With r²SCAN, we obtain for Sr2GaTaO6 (strontium gallium tantalum oxide) (space group I4/m, No. 87) a slope of ω(P) for the highest-energy phonon of 6.0 cm-1/GPa, a Grüneisen parameter of the highest-frequency mode of 1.27, a lowest Grüneisen parameter among modes from 50 cm-1 upward of 0.74 and a volumetric elastic modulus of 180 GPa.

Calculations on Zn3Mg3S2Te3Se (space group Cm, No. 8) (-1% [010] uniaxial strain) with PBEsol yield an E_strain of 0.470 meV per atom and an applied uniaxial stress (σ > 0 for tension) of -0.584 GPa.